[r²SCAN+rVV10] Bi1 La4 S2 Se1 (P2/m): unscreened plasma energy of free electrons = 2.76 eV, least unscreened plasma energy over polarisations = 2.40 eV, lowest plasmon = 11.21 eV, sunlight absorbed by an opaque piece = 58 %, daylight through a 10 nm film = 59 %, width of hyperbolic range = 0.00 eV
[DFT (r2SCAN)] Nb2 Pt3 (Immm): unscreened plasma energy of free electrons = 6.02 eV, least unscreened plasma energy over polarisations = 4.01 eV, lowest plasmon = 13.20 eV, sunlight absorbed by an opaque piece = 39 %, daylight through a 10 nm film = 21 %, width of hyperbolic range = 0.00 eV
[DFT (r2SCAN)] In5 Pd1 Zr1 (P4/mmm): unscreened plasma energy of free electrons = 4.90 eV, least unscreened plasma energy over polarisations = 3.46 eV, lowest plasmon = 12.08 eV, plasmonic quality −ε1/ε2 at 633 nm = 0.02, sunlight absorbed by an opaque piece = 37 %, daylight through a 10 nm film = 17 %
[DFT (r2SCAN)] Bi1 Mg3 (P6_3/mmc): unscreened plasma energy of free electrons = 5.91 eV, least unscreened plasma energy over polarisations = 5.35 eV, lowest plasmon = 11.89 eV, plasmonic quality −ε1/ε2 at 633 nm = 0.60, sunlight absorbed by an opaque piece = 26 %, daylight through a 10 nm film = 17 %
[DFT (r2SCAN)] Au1 Ga2 Hf1 (P4/mmm): unscreened plasma energy of free electrons = 5.52 eV, least unscreened plasma energy over polarisations = 5.26 eV, lowest plasmon = 14.24 eV, sunlight absorbed by an opaque piece = 41 %, daylight through a 10 nm film = 19 %, width of hyperbolic range = 0.00 eV
[DFT (r2SCAN)] Rh5 Zn2 Zr1 (I4/mmm): unscreened plasma energy of free electrons = 4.11 eV, least unscreened plasma energy over polarisations = 3.64 eV, lowest plasmon = 20.62 eV, plasmonic quality −ε1/ε2 at 633 nm = 0.07, sunlight absorbed by an opaque piece = 35 %, daylight through a 10 nm film = 14 %
[DFT (r2SCAN)] Au1 Ni1 Sn4 (P2_1/c): unscreened plasma energy of free electrons = 4.21 eV, least unscreened plasma energy over polarisations = 3.61 eV, lowest plasmon = 13.51 eV, plasmonic quality −ε1/ε2 at 633 nm = 0.44, sunlight absorbed by an opaque piece = 29 %, daylight through a 10 nm film = 14 %
[DFT (r2SCAN)] Ca1 Ni4 Si2 (I4/mcm): unscreened plasma energy of free electrons = 3.72 eV, least unscreened plasma energy over polarisations = 3.16 eV, lowest plasmon = 7.03 eV, plasmonic quality −ε1/ε2 at 633 nm = 0.55, sunlight absorbed by an opaque piece = 43 %, daylight through a 10 nm film = 44 %